Simulation summary

formula; space group; functional; crystallographic density D_x [g/cc]; signed distance to the hull of all other phases (positive above) [meV atom⁻¹]; electronic density of states at the Fermi level N(E_F) [per eV per atom]
Dy6Ni16Si7; Pmm2; r2SCAN; 8.21; 107; 0.63